Computed values

Q: What does r²SCAN give for Cu2AuIn2 (space group No. 156) (in the unit cell of Ni2AuIn2)?
A: The phonon-limited basal-plane resistivity at 300 K is 5.655 uOhm cm, the phonon-limited resistivity along the c axis at 300 K is 9.172 uOhm cm, the electron-phonon coupling constant λ is 0.275 and the conduction-electron mean free path at 300 K is 18.68 nm.